Calculated properties

## KMn(SO<sub>4</sub>)<sub>2</sub> (C2/m)
r2SCAN+U results
unit cell volume: 335.8 Å³
number of atoms in the cell: 24

## In2Te3 (I41md)
PBEsol results
cell volume V: 812.8 Å³
number of atoms in the cell: 20
volume per atom: 40.64 Å³

## ThRuBi (F-43m)
PBEsol results
unit cell volume: 303.0 Å³
number of atoms in the cell: 12

## Ag<sub>14</sub>SnGe (Amm2)
r²SCAN results
unit-cell volume: 568.0 Å³
number of formula units Z: 2
volume per atom: 17.75 Å³

## PbSi<sub>4</sub> (R3m)
PBEsol results
cell volume V (hexagonal axes, 30 atoms): 698.9 Å³

## Mn<sub>4</sub>O<sub>3</sub>F<sub>5</sub> (Imm2)
r²SCAN results
cell volume (24 atoms): 273.6 Å³

## W<sub>2</sub>Ru<sub>3</sub>Ag<sub>3</sub> (Amm2)
HSE06 results
volume of the conventional unit cell (16 atoms): 247.0 Å³

## In<sub>4</sub>GaP<sub>4</sub>Sb (R3m)
PET-MAD-S 1.6 (machine-learned potential) results
unit cell volume (hexagonal axes, 30 atoms): 787.1 Å³
volume per atom: 26.24 Å³

## Rb2SrCr3H12 (R-3m)
r²SCAN results
unit cell volume (hexagonal axes): 685.3 Å³
number of formula units Z: 3

## TaNi<sub>2</sub>Cu (I4/mmm)
HSE06 results
cell volume: 99.02 Å³
number of atoms in the cell: 8
volume per atom: 12.38 Å³

## LiNiO<sub>2</sub> (P2<sub>1</sub>/c)
r2SCAN+U results
conventional cell volume (Z = 2): 67.04 Å³
volume per atom: 8.380 Å³

## In<sub>2</sub>TeSe (R3m)
LDA results
unit cell volume (hexagonal axes): 374.5 Å³
number of formula units Z: 3

## GdVO<sub>4</sub> (I4<sub>1</sub>/a)
MACE-MPA-0 (machine-learned potential) results
unit-cell volume: 304.3 Å³
number of atoms in the cell: 24
volume per atom: 12.68 Å³

## RhCu2Sn (C2/m)
r2SCAN+D3(BJ)-ATM results
volume of the conventional unit cell (8 atoms): 113.0 Å³
volume per atom: 14.12 Å³

## Cu<sub>6</sub>PtO<sub>8</sub> (Immm)
r²SCAN results
volume of the unit cell: 348.0 Å³
number of atoms in the cell: 30
volume per atom: 11.60 Å³

## Ga<sub>3</sub>Se<sub>2</sub>S (P3m1)
rev-vdW-DF2 results
unit cell volume (12 atoms): 285.3 Å³
volume per atom: 23.77 Å³